First-principles data

compound  symmetry  system  functional  remark  average κ$_{lat}$ (r2SCAN+vdW, 300 K) [W m⁻¹ K⁻¹]  smallest eigenvalue of the κ$_{L}$ tensor at 300 K (r2SCAN-BTE) [W m⁻¹ K⁻¹]  ratio of maximum to minimum directional lattice thermal conductivity at 300 K from the Boltzmann transport equation with the r2SCAN functional
tetragonal Mg3 S4 V1  I4/mmm, no. 139  temperature: 300  Boltzmann equation in r²SCAN+rVV10  without scattering by spins  19.8  17.27  1.22